Crystal & Symmetry & System & Theory & Remark & Result & experiment \\
\hline
α-Ti & P63/mmc & -0.8% biaxial strain in the (0001) plane & DFT (PBEsol) & without LO-TO splitting & highest zone-center phonon frequency 190 cm⁻¹ & - \\
Cu$_{3}$K$_{2}$O$_{6}$ & C2/m & - & DFT (r2SCAN) & - & largest atomic moment 0.11 μB; magnetisation 0.07 T; size of the spin polarisation at Fermi level 100 %; lead of parallel spins over the best other order 21 meV per magnetic atom & - \\
AuLi$_{3}$ & Fm$\bar{3}$m & +1.5% uniaxial strain along [001] & DFT (r2SCAN) & doubtful: the differences between the cells may be largely numerical noise or rounding & resistivity times mean free path, ρλ (mean over directions) 12.52 10⁻¹⁶ Ω m²; resistivity times mean free path, ρλ (in the basal plane) 12.46 10⁻¹⁶ Ω m²; resistivity times mean free path, ρλ (along c) 12.63 10⁻¹⁶ Ω m² & - \\
Ag2CoBr4 & I-42m & - & r²SCAN+U+rVV10 & - & calculated least direct gap 2.60 eV & - \\
VNbB$_{2}$ & Amm2 & - & DFT (r2SCAN) & - & density 6.69 g/cm³; energy above competing phases 51 meV/atom; cohesive energy 6.70 eV/atom; states at Fermi level 0.27 per eV per atom & - \\
Cr3BC & Cmcm & - & DFT (r2SCAN) & - & density 6.43 g/cm³ & - \\
germanium disulphide & I$\bar{4}$2d & on the lattice of GeSe2 & DFT (LDA) & doubtful: it relaxed to a cell whose proportions differ from the given one's by over 8% & calculated band gap 2.21 eV & unstrained GeS2 (amorphous): optical gap = 3.07 eV \\
NaIrIn4 & Fmmm & no spin & DFT (r2SCAN) & - & formation energy -0.19 eV per atom & - \\
InNbTi$_{2}$ & P4$_{2}$/mmc & - & r²SCAN+rVV10 & - & volume 18.0 Å³ per atom & - \\
NaSbF6 & Fm-3m & - & DFT (r2SCAN) & doubtful & hole mass (harmonic mean over directions) 4.836 m_e & - \\
Li3BN2 & C2/m & - & DFT (r2SCAN) & - & electronic permittivity 3.63 & - \\
PdZn$_{2}$O$_{4}$ & Imma & - & DFT (r2SCAN) & - & volume 11.0 Å³ per atom & - \\
ZnNH$_{2}$F & P2$_{1}$2$_{1}$2$_{1}$ & - & r²SCAN+rVV10 & - & net magnetic moment 0.00 μB per atom & - \\
FeAgLiTe$_{2}$ & C2/m & - & PET-OMat-S (machine-learned potential) & not the ground state & lowest optical phonon at the zone centre (negative if imaginary) -42.35 cm⁻¹ & - \\
Zr$_{4}$GaSe$_{4}$S$_{4}$ & F$\bar{4}$3m & - & DFT (PBE) & - & density 4.60 g/cm³; energy above competing phases 63 meV/atom; cohesive energy 5.17 eV/atom; states at Fermi level 0.60 per eV per atom & - \\
SnAuBa & P6$_{3}$/mmc & - & DFT (r2SCAN) & - & largest atomic moment 0.06 μB; magnetisation 0.03 T; size of the spin polarisation at Fermi level 61 %; lead of parallel spins over the best other order 7 meV per magnetic atom & - \\